Simulation summary

At the r2SCAN+rVV10 level, Np3LiRb4S8 (space group R-3m, rhombohedral) shows a conventional cell volume (hexagonal axes) of 1310 Å³ and a number of formula units Z of 3.

According to DFT (r2SCAN), Cr2Mg3O9 (space group Cmcm, orthorhombic) has a unit cell volume (Z = 4) of 772.2 Å³.

According to r2SCAN+U, Ti2NpO6 (space group C2/m, monoclinic) has a unit cell volume of 223.6 Å³, a number of atoms in the cell of 18 and a volume per atom of 12.42 Å³.

At the DFT (r2SCAN) level, Ni2Ta4C3 (space group P4/mmm, tetragonal) shows a unit cell volume (9 atoms) of 106.7 Å³.

At the hybrid DFT (HSE06) level, La12Zn3Al (space group P4/mmm) shows a volume of the conventional unit cell (Z = 1) of 499.9 Å³.

At the DFT-PBEsol level, Ni2CaSrH6 (space group Fm-3m, cubic) shows a unit cell volume of 359.2 Å³ and a number of formula units Z of 4.

According to DFT (r2SCAN), LuRa2SbO6 (space group Fm-3m, cubic) has a conventional cell volume of 604.8 Å³, a number of atoms in the cell of 40 and a volume per atom of 15.12 Å³.

According to DFT (r2SCAN), Bi2Zr6Hf (space group P-62m, hexagonal) has a cell volume V (Z = 1) of 214.4 Å³ and a volume per atom of 23.82 Å³.

According to MACE-MPA-0 (machine-learned potential), B2 AuCd has a unit-cell volume of 38.86 Å³, a number of formula units Z of 1 and a volume per atom of 19.43 Å³.

At the DFT-PBEsol level, skutterudite Os4YP12 shows a unit cell volume (Z = 2) of 520.9 Å³ and a volume per atom of 15.32 Å³.

At the r2SCAN+rVV10 level, AlGa2ScO6 (space group C2/c, monoclinic) shows a cell volume (40 atoms) of 426.5 Å³.

At the hybrid DFT (HSE06) level, Al2ZnCaGeTe3 (space group P2_1, monoclinic) shows a unit cell volume of 491.5 Å³ and a number of formula units Z of 2.

At the HSEsol level, Ba2Pt3CuSn4 (space group P-4m2) shows a unit cell volume of 232.7 Å³ and a number of atoms in the cell of 10.

According to MACE-MPA-0 (machine-learned potential), RbO3Cl (space group R3m, rhombohedral) has a cell volume V (hexagonal axes) of 298.8 Å³, a number of formula units Z of 3 and a volume per atom of 19.92 Å³.

At the rigid-ion Morse (force field) level, Zr3SiO8 (space group P2/m, monoclinic) shows a unit cell volume (Z = 1) of 139.9 Å³.

At the r2SCAN+D3(BJ) level, Sn2Ti2S5Se3 (space group Pm, monoclinic) shows a volume of the conventional unit cell (12 atoms) of 269.9 Å³ and a volume per atom of 22.49 Å³.

According to r2SCAN+rVV10, MnCsSe2 (space group P6_222, hexagonal) has a conventional cell volume (Z = 3) of 387.8 Å³.

According to SevenNet-l3i5 (machine-learned potential), NiCo2W (space group I-4m2, tetragonal) has a unit cell volume (8 atoms) of 95.35 Å³ and a volume per atom of 11.92 Å³.

At the DFT (r2SCAN) level, IrCo3Sb4Te4 (space group R3, rhombohedral) shows a cell volume (hexagonal axes, 36 atoms) of 751.6 Å³.

At the r2SCAN+D3(BJ) level, BiAs2PS6 (space group Pm) shows a conventional cell volume (20 atoms) of 449.8 Å³.

At the PBE+D3(BJ) level, Ga2SeS (space group P2_1/m, monoclinic) shows a unit cell volume of 178.0 Å³ and a number of atoms in the cell of 8.

At the DFT (r2SCAN) level, ZrLa2CaO6 (space group R3, rhombohedral) shows a volume of the unit cell (hexagonal axes, 30 atoms) of 449.8 Å³ and a volume per atom of 14.99 Å³.

According to revPBE+D3(BJ), AlIn2P2As (space group Cm, monoclinic) has a unit cell volume of 580.5 Å³ and a number of atoms in the cell of 24.

At the r2SCAN+rVV10 level, silver dithionate (space group P321, trigonal) shows a cell volume V (Z = 6) of 432.3 Å³.

According to DFT (r2SCAN), NaY5W12O32 (space group P2/m) has a unit-cell volume (50 atoms) of 632.5 Å³.

At the r2SCAN+rVV10 level, TcRbO3 (space group Pm-3m, cubic) shows a conventional cell volume (Z = 1) of 60.50 Å³.

At the MACE-MPA-0 (machine-learned potential) level, KMgAs (space group P63mc) shows a unit-cell volume of 201.0 Å³ and a number of formula units Z of 2.

According to DFT (r2SCAN), NbTaS2 (space group P-6m2, hexagonal) has a cell volume of 61.96 Å³, a number of formula units Z of 1 and a volume per atom of 15.49 Å³.

According to DFT (r2SCAN), WMoPt2 (space group Pmm2) has a unit cell volume of 60.74 Å³, a number of formula units Z of 1 and a volume per atom of 15.19 Å³.

At the PET-OMat-S (machine-learned potential) level, CdNiLa2Sb4 (space group P-4m2, tetragonal) shows a cell volume (8 atoms) of 209.5 Å³ and a volume per atom of 26.19 Å³.

According to HSE06+D3, h-gallium telluride has a volume of the conventional unit cell of 228.6 Å³ and a number of atoms in the cell of 8.

According to r2SCAN+D3(BJ), In2Zn2S5 (space group R3m, rhombohedral) has a volume of the conventional unit cell (hexagonal axes, Z = 3) of 587.0 Å³.